| Crystal | Symmetry | Theory | Remark | Result |
|---|---|---|---|---|
| Fe9Al7In5 | P1 | PBEsol | another spin order may be lower | net moment 16.94 μB/formula unit |
| Mn2NH | R-3m | PBE | other calculations of this phase find no net moment | magnetic moment 3.66 μB per formula unit |
| YNi₂O₆ | P3̄1m | PBEsol | - | magnetic moment 0.54 μB per formula unit |
| EuLa4Zn2Bi | I4/mcm | PBE+U | another spin order may be lower | total spin moment 7.42 μB/formula unit |
| AgFe2SbTe4 | I-42m | PBEsol | not the ground state | net moment per formula unit 5.68 μB |
| Mn2C | Pnnm | HSE06 | doubtful | total spin moment 6.04 μB per formula unit |
| MnCo₃Ga₄ | P4/mmm | HSEsol | - | total spin moment 5.19 μB per formula unit |
| V₂CrIr₉ | P4/mmm | HSE06 | - | net moment per formula unit 2.00 μB |
| Mn2Ga2Si | P-3m1 | PBEsol | - | total spin moment 3.51 μB/formula unit |
| VOCl | Pmmn | r2SCAN | other calculations of this phase find no net moment | net moment per formula unit 2.00 μB |
| Fe2ScSbS5 | P21/m | r2SCAN+rVV10 | - | magnetic moment 0.00 μB/formula unit |
| TaFe2 | P63/mmc | r2SCANh | - | net magnetic moment 4.78 μB per formula unit |